First-principles data

SevenNet-0 (machine-learned potential) gives Rh1 Ti2 [No. 139] a unit cell volume (Z = 2) of 93.16 Å³ and a volume per atom of 15.53 Å³. r²SCAN+rVV10 predicts that Ag1 S4 U1 Y1 [No. 74] has a unit cell volume of 705.9 Å³ and a number of atoms in the cell of 28. optB88-vdW gives CoAs [Pnma] a unit cell volume (Z = 4) of 109.9 Å³. r2SCAN meta-GGA predicts that TaCo4B2 [Cmmm] has a unit cell volume (Z = 2) of 138.0 Å³. r²SCAN+rVV10 gives SiP2 (silicon diphosphide) [No. 121] a unit cell volume of 766.1 Å³, a number of formula units Z of 14 and a volume per atom of 18.24 Å³. rVV10 gives Pd1 Pt1 Se4 [No. 12] a unit cell volume (Z = 2) of 256.6 Å³ and a volume per atom of 21.39 Å³. r²SCAN+U+rVV10 predicts that CoCl2·2H2O [No. 12] has a unit cell volume (Z = 2) of 212.8 Å³ and a volume per atom of 11.82 Å³. r²SCAN+D3(BJ)-ATM gives Ca1 O8 Pd1 V2 [No. 147] a unit cell volume (Z = 1) of 154.9 Å³. r2SCAN meta-GGA predicts that FeNiIrGa [F-43m] has a unit cell volume (16 atoms) of 205.3 Å³ and a volume per atom of 12.83 Å³. r2SCAN meta-GGA gives gamma-copper(I) bromide a unit cell volume of 180.9 Å³ and a number of formula units Z of 4. HSE06 hybrid DFT gives NbTiMo2 [F-43m] a unit cell volume (16 atoms) of 255.9 Å³. r2SCAN meta-GGA gives N5 Sc1 Ti3 [No. 63] a unit cell volume (36 atoms) of 365.4 Å³ and a volume per atom of 10.15 Å³. r²SCAN+rVV10 predicts that SrCu2SnSe4 [Ama2] has a unit cell volume (Z = 4) of 787.5 Å³. r²SCAN+D4 gives Ga1 Ge1 Pt2 Se8 [No. 10] a unit cell volume of 254.4 Å³, a number of formula units Z of 1 and a volume per atom of 21.20 Å³. rev-vdW-DF2 gives Mo2 Se8 Ti1 W1 [No. 25] a unit cell volume of 248.8 Å³, a number of atoms in the cell of 12 and a volume per atom of 20.73 Å³. SOGGA predicts that Cu1 Te2 Zn1 [No. 156] has a unit cell volume (4 atoms) of 102.4 Å³. PBE+D3(BJ) predicts that CaC2-type barium peroxide has a unit cell volume (Z = 2) of 100.8 Å³ and a volume per atom of 16.79 Å³. SevenNet-l3i5 (machine-learned potential) gives O6 Pb1 Sr1 Ti1 Zr1 [No. 6] a unit cell volume of 140.8 Å³ and a number of atoms in the cell of 10. r2SCAN meta-GGA gives InZr3N5 [Cmcm] a unit cell volume of 446.0 Å³ and a number of formula units Z of 4. r2SCAN meta-GGA predicts that Co3 Fe1 [No. 187] has a unit cell volume (Z = 1) of 44.08 Å³. revPBE predicts that Pb2ZrTiO6 (PZT 50/50) [No. 225] has a unit cell volume of 551.2 Å³ and a number of atoms in the cell of 40. r2SCAN meta-GGA predicts that Ag2 Se2 Sr1 [No. 166] has a unit cell volume (hexagonal axes, 15 atoms) of 361.1 Å³. r2SCAN meta-GGA gives Co5 Te6 [No. 148] a unit cell volume (hexagonal axes) of 618.6 Å³, a number of formula units Z of 3 and a volume per atom of 18.74 Å³. PET-OMAD-S (machine-learned potential) gives La2AlSi2 [Immm] a unit cell volume (Z = 2) of 224.6 Å³.